DFT results

Crystal; Symmetry; Functional; Result
AuSc3O6; #2; DFT (r2SCAN); "unit-cell volume 114.6 Å³; number of formula units Z 1"
SnGeSi2O8; #156; rigid-ion Morse (force field); "unit cell volume 247.3 Å³; number of formula units Z 1"
Ti6Co3Al7; #25; PET-OMat-S (machine-learned potential); unit cell volume (16 atoms) 235.8 Å³
Cu2CdSnS2Se2; Amm2; DFT (r2SCAN); "volume of the conventional unit cell 730.7 Å³; number of formula units Z 4"